First-principles data

According to SevenNet-0 (machine-learned potential), Zr3CN [R32] has a compression modulus of 182 GPa. At the r2SCAN level, Au6InGe2 [C2/m] shows a bulk resistivity times mean free path along the axis where the product is largest of 24.1 ×10⁻¹⁶ Ω m².